Simulation summary

1. tetragonal Hf3NbRu2 (space group I-4m2, tetragonal): DFT-r2SCAN (remark: doubtful) E_mix (ref. Hf2Ru and Nb2Ru, both P4/mmm) 8.396 meV/atom